Calculated properties

InGaP$_{2}$ (Pmn2$_{1}$, no. 31) | LDA | unit cell volume: 176.0 Å³ | number of formula units Z: 2
Ba$_{6}$NiCu (P-31c, no. 163) | vdW-DF2 | unit cell volume (Z = 2): 790.3 Å³ | volume per atom: 49.39 Å³